First-principles data

compound	space group	functional	absorption cross section per particle volume (C_abs/V) for a small sphere immersed in water, 400 to 700 nm [μm²/μm³]	absorption cross section per particle volume (C_abs/V) for a small sphere immersed in water, 700 to 1350 nm [μm²/μm³]
tetragonal Ti5Rh4Ir	P4/mmm	r2SCAN meta-GGA	10	5.0
LaNi4B	P6/mmm	r2SCAN meta-GGA	15	4.7
trigonal Ni2RuRh2	P-3m1	r2SCAN meta-GGA	7.2	1.6
Y3Te2S	C2/m	r²SCAN+rVV10	27	8.3
orthorhombic Pt2O3	Cmmm	r2SCAN meta-GGA	17	6.1
TaPt8Al2	C2/m	r2SCAN meta-GGA	10	4.4
orthorhombic NiPd3P2	Ibam	r2SCAN meta-GGA	18	6.9
tetragonal Ba2ZnIn	P4/mmm	r2SCAN meta-GGA	38	7.2
HfNbP	Pnma	r2SCAN meta-GGA	13	4.7
tetragonal Ti2W	I4/mmm	r2SCAN meta-GGA	13	4.8
hexagonal Mg4Pt2GaSi	P-6m2	r2SCAN meta-GGA	17	5.4
monoclinic Y4Ni2Ag5	P2/m	r2SCAN meta-GGA	23	6.0
tetragonal Sc5Ru4Pb	P4/mmm	r2SCAN meta-GGA	15	6.6
hexagonal Mg15Bi	P-6m2	r2SCAN meta-GGA	6.1	1.5
tetragonal Au3GaSn2	I4/mmm	r2SCAN meta-GGA	6.8	1.9
tetragonal BaPt2Zn9	I4_1/amd	r2SCAN meta-GGA	17	4.0
Ca5Pd	Pmma	r2SCAN meta-GGA	64	6.1
rhombohedral Ca2RhGa3	R-3m	r2SCAN meta-GGA	23	5.1
rhombohedral CaCu4Ge2	R-3m	r2SCAN meta-GGA	28	4.1
tetragonal Sr2ScIr4Ge3	P-4m2	r2SCAN meta-GGA	14	6.0
monoclinic Ni3Pt4B2	C2/m	r2SCAN meta-GGA	18	3.9
Sc6NiRu	I4/mmm	r2SCAN meta-GGA	18	7.2
hexagonal CaGaSi	P6_3/mmc	r2SCAN meta-GGA	12	11
tetragonal Ba2Ga3Al4Ge	P-4m2	r2SCAN meta-GGA	11	4.7
ScZrSnC	P63mc	r2SCAN meta-GGA	15	5.3
orthorhombic Y3Pd3In2Sn	Amm2	r2SCAN meta-GGA	15	5.1
hexagonal Ac2Ni2I	P-6m2	r²SCAN+rVV10	20	5.2
Rh2Zn5	Pbam	r2SCAN meta-GGA	20	5.0
rhombohedral Sr3LaPd8	R3m	r2SCAN meta-GGA	17	4.7
orthorhombic HfNbAl	Imma	r2SCAN meta-GGA	15	4.6
orthorhombic Ta12Sn3Sb	Pmmm	r2SCAN meta-GGA	11	4.3
orthorhombic HfNb5	Cmmm	r2SCAN meta-GGA	15	3.6